When hexagonal Ti(0001) deposited on cubic LiI(100), fit 2 is calculated with r2SCAN+rVV10 (remark: this method failed a lab check: work of separation), the work of separation is 0.825 J/m². We ran r²SCAN on copper germanium sulfide (Cu$_{2}$GeS$_{3}$) in Cmc2$_{1}$ and found that its highest polar longitudinal frequency is 418 cm-1. When Rh$_{5}$Zn$_{2}$Sn in I4/mmm is calculated with r²SCAN, the unscreened plasma energy of free electrons is 3.69 eV, the least unscreened plasma energy over polarisations is 3.38 eV, the lowest plasmon is 19.39 eV, the plasmonic quality −ε1/ε2 at 633 nm is 0.31, the sunlight absorbed by an opaque piece is 34 % and the daylight through a 10 nm film is 16 %. We ran DFT-LDA on TlCdSbBr$_{6}$ in P312 and found that its hole mass (harmonic mean over directions) is 2.002 m_e. When SrRuAl4 in Pmma is calculated with r²SCAN, the bulk modulus is 60 GPa. We ran r2SCAN+rVV10 on Tl$_{4}$VSe$_{4}$ in I$\bar{4}$2m and found that its volume is 33.9 Å³/atom. When LaCr$_{2}$Al$_{20}$ in Fd$\bar{3}$m is calculated with r²SCAN, the site moments (Cr) is 1.76 μB. We ran r2SCAN+rVV10 on C$_{16}$H$_{13}$ClO$_{2}$S in P$\bar{1}$ and found that its electron mass (along [011]) is 3.7 m_e, its electron mass (at 16° from [110]) is 18 m_e and its electron mass (at 14° from [1−11]) is 37 m_e. When the (201) surface of Zr4PSe5 in C2/m (ending in Se over Zr and Zr and, on the other side, ending in Se over Se, Zr and Zr) is calculated with r²SCAN, the mean surface energy is 0.57 J/m² and the mean tensile surface stress averaged over directions is -0.1 N/m. When europium monoxide (EuO) in Fm$\bar{3}$m is calculated with AM05, the longitudinal speed of sound is 4.71 km/s, the transverse speed of sound is 2.78 km/s and the Debye temperature is 367 K. Measurements on EuO (Fm-3m) find a Debye temperature of 350 K. We ran r²SCAN on La$_{2}$MgCoSn in P4/mmm and found that its states at the Fermi level per eV per atom of its element (La 5d) is 0.41, its states at the Fermi level per eV per atom of its element (La 4f) is 0.078, its states at the Fermi level per eV per atom of its element (Co 3d) is 0.21, its states at the Fermi level per eV per atom of its element (Sn 5s) is 0.017 and its states at the Fermi level per eV per atom of its element (Sn 5p) is 0.55. We ran r²SCAN on Au$_{3}$SeF$_{2}$ in Immm and found that its lowest optical phonon at the zone centre (negative if imaginary) is -42.22 cm⁻¹.